DFT results

- Mo$_{2}$CuBiO$_{8}$ (P1): r2SCAN shifted to the HSE06 gap calculated onset–gap separation (E$_{onset}$ − E$_{gap}$) 0.25 eV, threshold energy for direct absorption of 10 per micrometer 2.19 eV, coefficient of direct absorption for 589 nm light 4.1 per μm, theoretical maximum power conversion efficiency of a 0.5 μm thick solar cell from direct absorption 18.9 %
- InRbH$_{2}$ (Cmcm): r2SCAN shifted to the HSE06 gap calculated onset–gap separation (E$_{onset}$ − E$_{gap}$) 0.04 eV, threshold energy for direct absorption of 10 per micrometer 1.75 eV, theoretical maximum power conversion efficiency of a 0.5 μm thick solar cell from direct absorption 30.7 %
- Al2BiSb (P-4m2): HSE06 calculated E$_{g}$ (direct) 1.24 eV, calculated band gap with SOC 0.78 eV
- Al$_{3}$Mo$_{4}$Sc$_{2}$C$_{3}$ i-MAX phase: r²SCAN volume 14.2 Å³/atom
- SnHgCu$_{2}$Te$_{2}$S$_{2}$ (Fmm2): r2SCAN+rVV10 fraction of incident sunlight absorbed by an opaque specimen 67 %, luminous transmittance of a 10 nm thick film 49 %, width of the hyperbolic frequency range 0.00 eV, average interband ε₂ between 800 and 2500 nm 6.0
- Zn$_{2}$MgSr$_{2}$ (P4/mbm): r²SCAN dip position in the reflection spectrum 520 nm, reflectance at the local minimum of the reflection spectrum 47 %
- Sn$_{5}$Au$_{6}$Sr$_{3}$ (Pmmn): r²SCAN mean Bader effective charge Q$_{B}$ of Sr 1.42 e, mean Bader effective charge Q$_{B}$ of Au -0.86 e, mean Bader effective charge Q$_{B}$ of Sn 0.18 e
- ZrHfCSe (P6$_{3}$mc): r²SCAN small-sphere absorption in water over the 400–700 nm range 21 μm²/μm³, small-sphere absorption in water over the 700–1350 nm range 5.5 μm²/μm³
- AlZnCu$_{2}$Pt$_{2}$Ti$_{2}$ (P$\bar{4}$m2): r²SCAN ρλ figure of merit along the worst transport axis 14.9 ×10⁻¹⁶ Ω m²
- Ta$_{3}$B$_{4}$ (Immm), +1.5% shear strain between [100] and [001]: r²SCAN density of electronic states g(E) within roughly 0.2 eV on either side of the Fermi level 0.249 states/eV per atom, strain energy E$_{s}$ 1.532 meV atom⁻¹, τ 3.150 GPa
- Mn$_{6}$C$_{2}$N (P$\bar{3}$1m): r²SCAN incompressibility 176 GPa
- AgCaPO$_{4}$ (I$\bar{4}$): MACE-MPA-0 (machine-learned potential) formation enthalpy -2.30 eV/atom